First-principles data

* L12 Rh$_3$Ta (Pm$\bar{3}$m, No. 221): DFT (r2SCAN) volume of the unit cell (4 atoms) 57.68 Å³